Calculated properties

We ran GGA-PBEsol on Cu5Ag2Mn3 (space group P4/mmm) and found that its cell volume (10 atoms) is 132.1 Å³.
When MoW4 (space group I4/m) is calculated with r²SCAN, the cell volume is 158.5 Å³ and the number of atoms in the cell is 10.
When Mo4ZrRuN6 (space group P3m1) is calculated with GGA-PBE, the cell volume is 125.1 Å³, the number of formula units Z is 1 and the volume per atom is 10.42 Å³.
We ran r2SCAN0 on Zn6SeTe5 (space group P3m1) and found that its cell volume is 330.1 Å³, its number of formula units Z is 1 and its volume per atom is 27.51 Å³.
We ran PET-OMat-S (machine-learned potential) on AlFeMn (space group Fmm2) and found that its cell volume is 139.2 Å³ and its number of formula units Z is 4.
When SnRu3C (space group Pm-3m) is calculated with r²SCAN, the cell volume is 67.40 Å³ and the number of formula units Z is 1.
When CoTiB4 (space group Pbam) is calculated with r²SCAN, the cell volume (24 atoms) is 192.7 Å³.
We ran r²SCAN on Re3Fe13 (space group Amm2) and found that its cell volume is 391.0 Å³ and its number of formula units Z is 2.
When V2TiHfO8 (space group Cm) is calculated with GGA-PBEsol, the cell volume is 282.8 Å³ and the number of atoms in the cell is 24.
We ran GGA-PBEsol on TaTi2C3 (space group Pnma) and found that its cell volume (24 atoms) is 246.7 Å³.
We ran r²SCAN on Ga6P5Sb (space group P3m1) and found that its cell volume (Z = 1) is 258.9 Å³.
We ran GGA-PBE on AlBiN2 (space group P4/mmm) and found that its cell volume (4 atoms) is 54.59 Å³.